Computed values

- hexagonal PtNiGa (P6₃/mmc): PBEsol+DMFT largest lasting moment of a d shell in the paramagnet 0.089 μB, largest instantaneous moment of a d shell 0.975 μB, mass enhancement of the quasiparticles 1.287
- hexagonal PdNiP (P-62m): PBEsol+DMFT largest lasting moment of a d shell in the paramagnet 0.045 μB, largest instantaneous moment of a d shell 0.990 μB, mass enhancement of the quasiparticles 1.164
- tetragonal HfPdAl₂ (P4/mmm): PBEsol+DMFT largest lasting moment of a d shell in the paramagnet 0.023 μB, largest instantaneous moment of a d shell 0.798 μB, mass enhancement of the quasiparticles 1.009
- FeSi2 (Fm-3m): PBEsol+DMFT largest lasting moment of a d shell in the paramagnet 0.289 μB, largest instantaneous moment of a d shell 1.602 μB, mass enhancement of the quasiparticles 1.333
- orthorhombic Ni₃SnSe₄ (Amm2): PBEsol+DMFT largest lasting moment of a d shell in the paramagnet 0.423 μB, largest instantaneous moment of a d shell 1.072 μB, mass enhancement of the quasiparticles 2.117
- cubic NiIn₄ (Pm-3m): PBEsol+DMFT largest lasting moment of a d shell in the paramagnet 0.051 μB, largest instantaneous moment of a d shell 0.937 μB, mass enhancement of the quasiparticles 1.059
- rhombohedral Pd₃S₂ (R32): PBEsol+DMFT largest lasting moment of a d shell in the paramagnet 0.038 μB, largest instantaneous moment of a d shell 0.861 μB, mass enhancement of the quasiparticles 1.098
- orthorhombic VOCl (Pmmn): PBEsol+DMFT largest lasting moment of a d shell in the paramagnet 1.969 μB, largest instantaneous moment of a d shell 2.170 μB
- orthorhombic Ta₅Mo (Cmmm): PBEsol+DMFT largest lasting moment of a d shell in the paramagnet 0.069 μB, largest instantaneous moment of a d shell 1.731 μB, mass enhancement of the quasiparticles 1.017
- monoclinic RuZnO₄ (P2/c), (001)-oriented surface, 7.5 Å thin film: PBEsol+DMFT largest lasting moment of a d shell in the paramagnet 1.383 μB, largest instantaneous moment of a d shell 2.065 μB